Simulation summary

r²SCAN predicts that cubic Ti6IrHg (Pm-3, #200) has a main component V_zz of the EFG tensor at Ti of -4.48 ×10²¹ V/m², an EFG asymmetry parameter η at the Ti site of 0.82, a Ti quadrupolar coupling constant C_Q (absolute value) of 26.8 MHz and a highest pure quadrupole resonance frequency of titanium of 5.32 MHz.

r²SCAN gives orthorhombic TaNbNi (Ima2, #46) a main component V_zz of the EFG tensor at Ta of -11.9 ×10²¹ V/m², an EFG asymmetry parameter η at the Ta site of 0.59, a Ta quadrupolar coupling constant C_Q (absolute value) of 911 MHz, a highest pure quadrupole resonance frequency of tantalum of 188 MHz, a main component V_zz of the EFG tensor at Nb of -4.13 ×10²¹ V/m² and an EFG asymmetry parameter η at the Nb site of 0.65.

r2SCAN+rVV10 gives Eu(SH)I (P63mc) a main component V_zz of the EFG tensor at I of 1.11 ×10²¹ V/m², an EFG asymmetry parameter η at the I site of 0.00, an I quadrupolar coupling constant C_Q (absolute value) of 18.4 MHz and a highest pure quadrupole resonance frequency of iodine of 5.53 MHz.

r²SCAN gives monoclinic LaPt3Si2 (C2/m, #12) a main component V_zz of the EFG tensor at La of -5.88 ×10²¹ V/m², an EFG asymmetry parameter η at the La site of 0.06, a La quadrupolar coupling constant C_Q (absolute value) of 29.3 MHz and a highest pure quadrupole resonance frequency of lanthanum of 6.28 MHz.

r²SCAN predicts that tetragonal LaZn4Ge3 (P4/mmm, #123) has a main component V_zz of the EFG tensor at La of 2.29 ×10²¹ V/m², an EFG asymmetry parameter η at the La site of 0.00, a La quadrupolar coupling constant C_Q (absolute value) of 11.4 MHz, a highest pure quadrupole resonance frequency of lanthanum of 2.44 MHz, a main component V_zz of the EFG tensor at Zn of -2.59 ×10²¹ V/m² and an EFG asymmetry parameter η at the Zn site of 0.01.

r²SCAN predicts that tetragonal LaCu2 (I41/amd, #141) has a main component V_zz of the EFG tensor at La of -3.16 ×10²¹ V/m², an EFG asymmetry parameter η at the La site of 0.00, a La quadrupolar coupling constant C_Q (absolute value) of 15.7 MHz, a highest pure quadrupole resonance frequency of lanthanum of 3.37 MHz, a main component V_zz of the EFG tensor at Cu of 5.36 ×10²¹ V/m² and an EFG asymmetry parameter η at the Cu site of 0.83.

r²SCAN predicts that monoclinic Ca8AgIn2 (C2/m, #12) has a main component V_zz of the EFG tensor at Ag of -2.60 ×10²¹ V/m², an EFG asymmetry parameter η at the Ag site of 0.65, a main component V_zz of the EFG tensor at In of -8.21 ×10²¹ V/m², an EFG asymmetry parameter η at the In site of 0.41, an In quadrupolar coupling constant C_Q (absolute value) of 153 MHz and a highest pure quadrupole resonance frequency of indium of 25.2 MHz.

r²SCAN gives orthorhombic V3ZnC (Cmcm, #63) a main component V_zz of the EFG tensor at Zn of 5.50 ×10²¹ V/m², an EFG asymmetry parameter η at the Zn site of 0.90, a Zn quadrupolar coupling constant C_Q (absolute value) of 16.2 MHz, a highest pure quadrupole resonance frequency of zinc of 4.36 MHz, a main component V_zz of the EFG tensor at C of 0.58 ×10²¹ V/m² and an EFG asymmetry parameter η at the C site of 0.07.

r2SCAN+rVV10 gives trigonal cadmium fluorosulfate (P-3, #147) a main component V_zz of the EFG tensor at O of 13.5 ×10²¹ V/m², an EFG asymmetry parameter η at the O site of 0.17, an O quadrupolar coupling constant C_Q (absolute value) of 8.38 MHz, a highest pure quadrupole resonance frequency of oxygen of 2.50 MHz, a main component V_zz of the EFG tensor at F of 24.6 ×10²¹ V/m² and an EFG asymmetry parameter η at the F site of 0.00.

r2SCAN+rVV10 predicts that TlZrS2Cl (P21/m) has a main component V_zz of the EFG tensor at Tl of -3.49 ×10²¹ V/m², an EFG asymmetry parameter η at the Tl site of 0.91, a main component V_zz of the EFG tensor at Zr of 1.05 ×10²¹ V/m², an EFG asymmetry parameter η at the Zr site of 0.54, a Zr quadrupolar coupling constant C_Q (absolute value) of 4.47 MHz and a highest pure quadrupole resonance frequency of zirconium of 1.27 MHz.

r²SCAN predicts that monoclinic Ca2YAu6 (C2/m, #12) has a main component V_zz of the EFG tensor at Ca of 0.50 ×10²¹ V/m², an EFG asymmetry parameter η at the Ca site of 0.47, a Ca quadrupolar coupling constant C_Q (absolute value) of 0.496 MHz, a highest pure quadrupole resonance frequency of calcium of 0.104 MHz, a main component V_zz of the EFG tensor at Y of 3.33 ×10²¹ V/m² and an EFG asymmetry parameter η at the Y site of 0.35.

r²SCAN gives Zr2Ni2Ge (P4/mbm) a main component V_zz of the EFG tensor at Zr of -7.15 ×10²¹ V/m², an EFG asymmetry parameter η at the Zr site of 0.75, a Zr quadrupolar coupling constant C_Q (absolute value) of 30.4 MHz, a highest pure quadrupole resonance frequency of zirconium of 8.39 MHz, a main component V_zz of the EFG tensor at Ni of 4.21 ×10²¹ V/m² and an EFG asymmetry parameter η at the Ni site of 0.58.